DFT results

crystal, theory, cell volume V [Å³], number of formula units Z, volume per atom [Å³]
Heusler Co2SiTi, DFT-PBEsol, 183.3, 4, 11.46